orthorhombic Y3Al4 in Immm, No. 71; r²SCAN; energy above hull (E_hull): 26 meV atom⁻¹; E_coh: 4.32 eV atom⁻¹; DOS at the Fermi level: 0.48 per eV per atom; unrenormalised electronic heat capacity coefficient: 7.98 mJ/(mol K²); mass density: 3.85 g/cc
LaIrAl3 in I4mm; r²SCAN; energy above hull (E_hull): 94 meV atom⁻¹; E_coh: 5.11 eV atom⁻¹; DOS at the Fermi level: 0.56 per eV per atom; unrenormalised electronic heat capacity coefficient: 6.60 mJ/(mol K²); mass density: 6.76 g/cc; SOC-corrected formation energy: -0.746 eV atom⁻¹
monoclinic K3Th2PuSe6 in C2/m, No. 12; r²SCAN+rVV10; energy above hull (E_hull): 36 meV atom⁻¹; E_coh: 4.77 eV atom⁻¹; DOS at the Fermi level: 0.28 per eV per atom; unrenormalised electronic heat capacity coefficient: 7.8 mJ/(mol K²); mass density: 5.98 g/cc; SOC-corrected formation energy: -1.803 eV atom⁻¹
monoclinic Li3Fe2Cl8 in C2/m, No. 12; r²SCAN+U; energy above hull (E_hull): 58 meV atom⁻¹; DOS at the Fermi level: 0.51 per eV per atom; unrenormalised electronic heat capacity coefficient: 15.6 mJ/(mol K²); mass density: 2.47 g/cc
MnNi2P in Pnma; r²SCAN; energy above hull (E_hull): 0.0 meV atom⁻¹; E_coh: 4.53 eV atom⁻¹; DOS at the Fermi level: 0.35 per eV per atom; unrenormalised electronic heat capacity coefficient: 3.28 mJ/(mol K²); mass density: 7.18 g/cc
Yb3Zn11 in Immm; r²SCAN; energy above hull (E_hull): 0.0 meV atom⁻¹; E_coh: 1.92 eV atom⁻¹; DOS at the Fermi level: 0.56 per eV per atom; unrenormalised electronic heat capacity coefficient: 18.3 mJ/(mol K²); mass density: 8.42 g/cc; SOC-corrected formation energy: -0.336 eV atom⁻¹
tetragonal CaAu2AlSi in I-4m2, No. 119; r²SCAN; energy above hull (E_hull): 69 meV atom⁻¹; E_coh: 4.00 eV atom⁻¹; DOS at the Fermi level: 0.36 per eV per atom; unrenormalised electronic heat capacity coefficient: 4.25 mJ/(mol K²); mass density: 8.26 g/cc; SOC-corrected formation energy: -0.593 eV atom⁻¹
monoclinic Li3NpSn2S6 in C2/m, No. 12; r²SCAN; energy above hull (E_hull): 74 meV atom⁻¹; E_coh: 3.96 eV atom⁻¹; DOS at the Fermi level: 0.31 per eV per atom; unrenormalised electronic heat capacity coefficient: 8.9 mJ/(mol K²); mass density: 4.58 g/cc; SOC-corrected formation energy: -1.172 eV atom⁻¹
monoclinic PdGa5 in P21/m, No. 11; r²SCAN; energy above hull (E_hull): 33 meV atom⁻¹; E_coh: 3.25 eV atom⁻¹; DOS at the Fermi level: 0.21 per eV per atom; unrenormalised electronic heat capacity coefficient: 3.00 mJ/(mol K²); mass density: 7.09 g/cc
orthorhombic AuSnSe in Pnma, No. 62; r²SCAN+rVV10; energy above hull (E_hull): 80 meV atom⁻¹; E_coh: 3.57 eV atom⁻¹; DOS at the Fermi level: 0.28 per eV per atom; unrenormalised electronic heat capacity coefficient: 1.98 mJ/(mol K²); mass density: 9.06 g/cc; SOC-corrected formation energy: -0.230 eV atom⁻¹
rhombohedral Sc4PdCu2Al in R-3m, No. 166; r²SCAN; energy above hull (E_hull): 15 meV atom⁻¹; E_coh: 4.43 eV atom⁻¹; DOS at the Fermi level: 0.70 per eV per atom; unrenormalised electronic heat capacity coefficient: 13.12 mJ/(mol K²); mass density: 5.12 g/cc
Ca5Au4Bi in P4/mmm; r²SCAN; energy above hull (E_hull): 81 meV atom⁻¹; E_coh: 3.46 eV atom⁻¹; DOS at the Fermi level: 0.57 per eV per atom; unrenormalised electronic heat capacity coefficient: 13.4 mJ/(mol K²); mass density: 8.01 g/cc; SOC-corrected formation energy: -0.823 eV atom⁻¹